Simulation summary

Bi(N₃)₃ in #2 | r2SCAN | unit cell volume: 283.0 Å³ | number of atoms in the cell: 20 | volume per atom: 14.15 Å³
CdZnSeTe in #160 | HSE06 | unit cell volume (hexagonal axes): 347.8 Å³ | number of formula units Z: 3
CuNiGe₃O₈ in #8 | SOGGA | unit cell volume: 265.4 Å³ | number of formula units Z: 2
LuBi₂O₄Br in #123 | r2SCAN+rVV10 | cell volume: 135.0 Å³ | number of formula units Z: 1
CdHgS₂ in #160 | LDA | unit-cell volume (hexagonal axes): 295.0 Å³ | number of atoms in the cell: 12
GeSi₈C in #160 | PET-MAD-S 1.6 (machine-learned potential) | cell volume V (hexagonal axes): 550.7 Å³ | number of formula units Z: 3 | volume per atom: 18.36 Å³
LiYSe₂ in #166 | r2SCAN | volume of the conventional unit cell (hexagonal axes): 277.0 Å³ | number of formula units Z: 3 | volume per atom: 23.08 Å³
WTiRu₂C₄ in #25 | PBEsol | volume of the conventional unit cell: 78.59 Å³ | number of atoms in the cell: 8
LaYGe₂O₇ in #74 | r2SCAN | unit-cell volume: 514.8 Å³ | number of formula units Z: 4
CaAl₂Si₂ in #164 | PBEsol | cell volume: 103.2 Å³ | number of formula units Z: 1 | volume per atom: 20.64 Å³
MgZnHg₂SeTe₃ in #25 | HSE06 | unit cell volume (8 atoms): 252.4 Å³
TiPtCu in #107 | r2SCAN | unit cell volume (6 atoms): 86.22 Å³
TaInSe₂ in #187 | PBEsol | unit cell volume: 91.98 Å³ | number of formula units Z: 1 | volume per atom: 23.00 Å³
InAlN₂ in #31 | r2SCAN+D3(BJ)+SOC | unit-cell volume: 100.9 Å³ | number of atoms in the cell: 8
Co₄Si₃Ge₅ in #215 | SG4 | cell volume V: 164.5 Å³ | number of atoms in the cell: 12 | volume per atom: 13.71 Å³
ZnRu₂O₅ in #194 | r2SCAN | unit-cell volume: 189.8 Å³ | number of formula units Z: 2